Calculated properties

With DFT (r2SCAN), we obtain for RhMn5Ti6 [Immm] a density of 6.70 g/cm³.

Calculations on PtBa [Cmcm] with DFT (r2SCAN) yield a shear modulus of 17.9 GPa, a Young's modulus of 47.7 GPa, a Poisson ratio of 0.33, a density of 9.33 g/cm³, a hydrostatic bulk modulus of 46.5 GPa and a universal anisotropy index of 0.14.

With DFT (r2SCAN), we obtain for HfMnCuS4 [Imma] (temp. 600 K) a frequency below which heat is carried in 100 nm grains (50%) of 44 cm-1 and a frequency below which heat is carried in 100 nm grains (90%) of 154 cm-1.

Calculations on Ba4Cu3In [Pmm2] with DFT (r2SCAN) yield an elastic constant (C11) of 26.5 GPa, an elastic constant (C12) of 23.3 GPa, an elastic constant (C13) of 21.2 GPa, an elastic constant (C22) of 31.4 GPa, an elastic constant (C23) of 20.0 GPa and an elastic constant (C33) of 18.7 GPa.